Within r2SCAN meta-GGA, Cs2KPu3O12 (R-3m) is found to have an electron DOS effective mass of 3.2 m0, an effective density of states in the conduction band at 300 K of 1.4e+20 per cm³, a spacing of the two lowest conduction bands in the spin channel of the CBM of 0.22 eV, an opposite-spin CB edge relative to the overall CB minimum of 0.05 eV, a hole mass of 7.5 m0 and a m_dh* of 4.3 m0.
Within r²SCAN+rVV10, Sr2YGaTe5 (Cmc2_1) is found to have an electron DOS effective mass of 0.36 m0, an effective density of states in the conduction band at 300 K of 5.4e+18 per cm³, an energy offset of the second conduction band from the first of 0.46 eV, a hole mass of 0.83 m0, a m_dh* of 1.2 m0 and a 300 K effective density of valence-band states N_V of 3.2e+19 per cm³.
K2Ti2Se5 (C2/c) was studied in r²SCAN+rVV10, where its electron DOS effective mass equals 1.9 m0, its effective density of states in the conduction band at 300 K equals 6.3e+19 per cm³, its energy offset of the second conduction band from the first equals 0.03 eV, its hole mass equals 2.0 m0, its m_dh* equals 3.1 m0 and its 300 K effective density of valence-band states N_V equals 1.4e+20 per cm³.
Within r2SCAN meta-GGA, RbKF3 (Imma) is found to have an electron DOS effective mass of 11 m0, an effective density of states in the conduction band at 300 K of 9e+20 per cm³, a spacing of the two lowest conduction bands in the spin channel of the CBM of 0.00 eV, a hole mass of 3.3 m0, a m_dh* of 10 m0 and a 300 K effective density of valence-band states N_V of 8.4e+20 per cm³.
K3TbCl6 (P2_1/c) was studied in r²SCAN+rVV10, where its electron DOS effective mass equals 10 m0, its effective density of states in the conduction band at 300 K equals 8e+20 per cm³, its energy offset of the second conduction band from the first equals 0.00 eV, its hole mass equals 16 m0, its m_dh* equals 20 m0 and its 300 K effective density of valence-band states N_V equals 2.3e+21 per cm³.
Within r²SCAN+rVV10, LaAuSe2 (Pbcm) is found to have an electron DOS effective mass of 0.84 m0, an effective density of states in the conduction band at 300 K of 1.9e+19 per cm³, an energy offset of the second conduction band from the first of 0.00 eV, a hole mass of 0.98 m0, a m_dh* of 1.4 m0 and a 300 K effective density of valence-band states N_V of 3.9e+19 per cm³.
Within r²SCAN+rVV10, RbFeSeS (C2/m) is found to have an electron DOS effective mass of 11 m0, an effective density of states in the conduction band at 300 K of 9.2e+20 per cm³, a spacing of the two lowest conduction bands in the spin channel of the CBM of 0.00 eV, a hole mass of 1.2 m0, a m_dh* of 1.9 m0 and a 300 K effective density of valence-band states N_V of 6.4e+19 per cm³.
Within r²SCAN+rVV10, Cs3KCd2Cl8 (P-3m1) is found to have an electron DOS effective mass of 0.49 m0, an effective density of states in the conduction band at 300 K of 8.6e+18 per cm³, an energy offset of the second conduction band from the first of 0.93 eV, a hole mass of 3.8 m0, a m_dh* of 5.7 m0 and a 300 K effective density of valence-band states N_V of 3.4e+20 per cm³.
RbAg2VO4 (I-42m) was studied in r2SCAN meta-GGA, where its electron DOS effective mass equals 1.1 m0, its effective density of states in the conduction band at 300 K equals 2.7e+19 per cm³, its energy offset of the second conduction band from the first equals 0.78 eV, its hole mass equals 1.3 m0, its m_dh* equals 1.4 m0 and its 300 K effective density of valence-band states N_V equals 4.1e+19 per cm³.
Within r²SCAN+U, inverse spinel MgFe2O4 (Imma) is found to have an electron DOS effective mass of 2.0 m0, an effective density of states in the conduction band at 300 K of 6.8e+19 per cm³, a spacing of the two lowest conduction bands in the spin channel of the CBM of 0.34 eV, an opposite-spin CB edge relative to the overall CB minimum of 0.62 eV, a hole mass of 1.6 m0 and a m_dh* of 1.1 m0.
KInUCl6 (P-31c) was studied in r²SCAN+U, where its electron DOS effective mass equals 22 m0, its effective density of states in the conduction band at 300 K equals 2.5e+21 per cm³, its spacing of the two lowest conduction bands in the spin channel of the CBM equals 0.00 eV, its opposite-spin CB edge relative to the overall CB minimum equals 0.89 eV, its hole mass equals 4.7 m0 and its m_dh* equals 3.4 m0.
CH6N2 (P2_1/c) was studied in r²SCAN+rVV10, where its electron DOS effective mass equals 1.9 m0, its effective density of states in the conduction band at 300 K equals 6.5e+19 per cm³, its energy offset of the second conduction band from the first equals 0.61 eV, its hole mass equals 2.7 m0, its m_dh* equals 5.4 m0 and its 300 K effective density of valence-band states N_V equals 3.1e+20 per cm³.
Within r2SCAN meta-GGA, Na2UGeO6 (P4_2/m) is found to have an electron DOS effective mass of 38 m0, an effective density of states in the conduction band at 300 K of 5.8e+21 per cm³, an energy offset of the second conduction band from the first of 0.00 eV, a hole mass of 5.4 m0, a m_dh* of 10 m0 and a 300 K effective density of valence-band states N_V of 8.4e+20 per cm³.
Within r2SCAN meta-GGA, TlGd2CuS4 (Cmcm) is found to have an electron DOS effective mass of 1.3 m0, an effective density of states in the conduction band at 300 K of 3.7e+19 per cm³, a spacing of the two lowest conduction bands in the spin channel of the CBM of 0.00 eV, a hole mass of 1.1 m0, a m_dh* of 1.2 m0 and a 300 K effective density of valence-band states N_V of 3.3e+19 per cm³.
MgFeCrO4 (P4_122) was studied in r²SCAN+U, where its electron DOS effective mass equals 17 m0, its effective density of states in the conduction band at 300 K equals 1.8e+21 per cm³, its spacing of the two lowest conduction bands in the spin channel of the CBM equals 0.00 eV, its opposite-spin CB edge relative to the overall CB minimum equals 1.99 eV, its hole mass equals 3.2 m0 and its m_dh* equals 2.7 m0.
C3H4BrN3O3Pb (Pna2_1) was studied in r²SCAN+rVV10, where its electron DOS effective mass equals 10 m0, its effective density of states in the conduction band at 300 K equals 8.5e+20 per cm³, its energy offset of the second conduction band from the first equals 0.00 eV, its hole mass equals 2.2 m0, its m_dh* equals 4.9 m0 and its 300 K effective density of valence-band states N_V equals 2.7e+20 per cm³.
Within r²SCAN+rVV10, C21H14N2OS (P-1) is found to have an electron DOS effective mass of 7.5 m0, an effective density of states in the conduction band at 300 K of 5.1e+20 per cm³, an energy offset of the second conduction band from the first of 0.14 eV, a hole mass of 7.9 m0, a m_dh* of 5.3 m0 and a 300 K effective density of valence-band states N_V of 3.1e+20 per cm³.
Within r²SCAN+rVV10, C27H24FeN2 (P1) is found to have an electron DOS effective mass of 6.6 m0, an effective density of states in the conduction band at 300 K of 4.2e+20 per cm³, an energy offset of the second conduction band from the first of 0.48 eV, a hole mass of 24 m0, a m_dh* of 13 m0 and a 300 K effective density of valence-band states N_V of 1.2e+21 per cm³.
Within r²SCAN+rVV10, Ru(NH3)2(NO)Cl3 (P2_1/c) is found to have an electron DOS effective mass of 6.0 m0, an effective density of states in the conduction band at 300 K of 3.6e+20 per cm³, an energy offset of the second conduction band from the first of 0.00 eV, a hole mass of 12 m0, a m_dh* of 11 m0 and a 300 K effective density of valence-band states N_V of 8.7e+20 per cm³.
Within r²SCAN+rVV10, C13H12F2N2O4 (Pc) is found to have an electron DOS effective mass of 4.4 m0, an effective density of states in the conduction band at 300 K of 2.3e+20 per cm³, an energy offset of the second conduction band from the first of 0.00 eV, a hole mass of 3.4 m0, a m_dh* of 5.4 m0 and a 300 K effective density of valence-band states N_V of 3.1e+20 per cm³.
ilmenite-type LiNbO3 (R-3) was studied in r2SCAN meta-GGA, where its electron DOS effective mass equals 14 m0, its effective density of states in the conduction band at 300 K equals 1.4e+21 per cm³, its energy offset of the second conduction band from the first equals 0.02 eV, its hole mass equals 2.3 m0, its m_dh* equals 8.1 m0 and its 300 K effective density of valence-band states N_V equals 5.7e+20 per cm³.
Within r2SCAN meta-GGA, KYMo2O8 (P-3m1) is found to have an electron DOS effective mass of 3.3 m0, an effective density of states in the conduction band at 300 K of 1.5e+20 per cm³, an energy offset of the second conduction band from the first of 0.00 eV, a hole mass of 3.9 m0, a m_dh* of 11 m0 and a 300 K effective density of valence-band states N_V of 9.1e+20 per cm³.
hexagonal CsCdCl3 (P6_3/mmc) was studied in r²SCAN+rVV10, where its electron DOS effective mass equals 0.47 m0, its effective density of states in the conduction band at 300 K equals 8.1e+18 per cm³, its energy offset of the second conduction band from the first equals 0.00 eV, its hole mass equals 1.8 m0, its m_dh* equals 7.5 m0 and its 300 K effective density of valence-band states N_V equals 5.2e+20 per cm³.
Within r²SCAN+U, InVSbO6 (C2/c) is found to have an electron DOS effective mass of 3.4 m0, an effective density of states in the conduction band at 300 K of 1.6e+20 per cm³, a spacing of the two lowest conduction bands in the spin channel of the CBM of 0.04 eV, an opposite-spin CB edge relative to the overall CB minimum of 0.70 eV, a hole mass of 6.0 m0 and a m_dh* of 5.8 m0.